{"formula": "rhombohedral NbZr3Se8", "sg": "No. 166", "xc": "r²SCAN+rVV10", "electronic density of states at the Fermi level N(EF) [per eV per atom]": 0.25}
{"formula": "monoclinic RhBaGe", "sg": "No. 14", "xc": "DFT (r2SCAN)", "electronic density of states at the Fermi level N(EF) [per eV per atom]": 0.33}
{"formula": "tetragonal Ba4SbAs2", "sg": "No. 122", "xc": "r²SCAN+rVV10", "electronic density of states at the Fermi level N(EF) [per eV per atom]": 1.14}
{"formula": "Sn5SbSe7", "sg": "Cmcm", "xc": "r²SCAN+rVV10", "electronic density of states at the Fermi level N(EF) [per eV per atom]": 0.36}
{"formula": "orthorhombic Fe4B3", "sg": "No. 62", "xc": "DFT (r2SCAN)", "electronic density of states at the Fermi level N(EF) [per eV per atom]": 0.42}
{"formula": "monoclinic RhEu2H7", "sg": "No. 15", "xc": "DFT (r2SCAN)", "electronic density of states at the Fermi level N(EF) [per eV per atom]": 0.11}
{"formula": "Pd8SnP2", "sg": "C2/m", "xc": "DFT (r2SCAN)", "electronic density of states at the Fermi level N(EF) [per eV per atom]": 0.38}
{"formula": "orthorhombic GaZn3Ni4", "sg": "No. 51", "xc": "DFT (r2SCAN)", "electronic density of states at the Fermi level N(EF) [per eV per atom]": 0.34}
{"formula": "o-RuZrP", "xc": "DFT (r2SCAN)", "electronic density of states at the Fermi level N(EF) [per eV per atom]": 0.60}
{"formula": "hexagonal SnIn5Sr3Ba2", "sg": "No. 187", "xc": "DFT (r2SCAN)", "electronic density of states at the Fermi level N(EF) [per eV per atom]": 0.31}
{"formula": "monoclinic Rh2KO4", "sg": "No. 6", "xc": "DFT (r2SCAN)", "electronic density of states at the Fermi level N(EF) [per eV per atom]": 0.45}
{"formula": "Rb2CrAs2", "sg": "Ibam", "xc": "r²SCAN+rVV10", "electronic density of states at the Fermi level N(EF) [per eV per atom]": 0.69}
{"formula": "orthorhombic In2Au5Ca", "sg": "No. 71", "xc": "DFT (r2SCAN)", "electronic density of states at the Fermi level N(EF) [per eV per atom]": 0.31}
{"formula": "rhombohedral Bi10Ba8O27", "sg": "No. 148", "xc": "DFT (r2SCAN)", "electronic density of states at the Fermi level N(EF) [per eV per atom]": 0.063}
{"formula": "tetragonal Rh4NiMo3", "sg": "No. 139", "xc": "DFT (r2SCAN)", "electronic density of states at the Fermi level N(EF) [per eV per atom]": 0.71}
{"formula": "trigonal ZrInS2", "sg": "No. 156", "xc": "r²SCAN+rVV10", "electronic density of states at the Fermi level N(EF) [per eV per atom]": 0.47}